Calculations on interstitial N in Lu2Mo4O15 (space group P21/c) with r²SCAN, against HSE06's band edges yield a donor ionisation energy (EC − ED) of 2.69 eV, an EA − EV of 3.60 eV and a depth ΔE of the deepest defect level from the closer of Ec and Ev of 2.09 eV.